Calculated properties

Compound & Symmetry & Case & Method & Remark & Result \\
\hline
Hg$_{2}$AgTl$_{2}$Br$_{8}$ & C2/m, No. 12 & - & r2SCAN+rVV10 & - & colour CIELAB (L*) 47; colour CIELAB (a*) 1; colour CIELAB (b*) 1; colour CIELAB (C*) 1 \\
RuIr11 & P-1 & - & DFT (r2SCAN) & - & volume 14 Å³ per atom \\
Al$_{3}$ZnBa$_{4}$ & Pmm2, No. 25 & - & DFT (r2SCAN) & - & plasma frequency 2.38 eV; rms Fermi velocity 3.30 ×10⁵ m/s; resistivity times mean free path 30.4 ×10⁻¹⁶ Ω m²; lowest plasma frequency 1.44 eV; highest plasma frequency 3.41 eV; resistivity times mean free path along best axis 15.9 ×10⁻¹⁶ Ω m² \\
CuAu$_{4}$Ni & P4/mmm, No. 123 & - & hybrid DFT (HSE06) & - & lowest optical phonon at the zone centre (negative if imaginary) 57.77 cm⁻¹ \\
Mn2RuIr6 & P-1 & - & DFT (r2SCAN) & - & mean Bader charge (Mn) 0.91 e; mean Bader charge (Ru) 0.21 e; mean Bader charge (Ir) -0.34 e \\
MgCd2Sn2Se5 & R3m & R3m order with 30% unlike pairs & DFT (r2SCAN) & - & density of states within about 0.4 eV of the Fermi level 0.044 states/eV per atom; energy relative to the R3m order with 20% unlike pairs 0.142 meV/atom \\
Al$_{4}$ZnCuCsGe$_{4}$S$_{12}$ & I$\bar{4}$, No. 82 & neutral Ge vacancy defect (Vac$_\text{Ge}$), Ge-rich regime & r2SCAN+rVV10 & - & formation energy 2.0 eV \\
La5O2NS4 & C2/m & C on N's site, in the growth that favours it most & r2SCAN with HSE06 band edges & further charges may be stable & formation energy with Fermi level at valence band top (charge 0) 2.30 eV; formation energy with Fermi level at valence band top (charge -1) 3.76 eV \\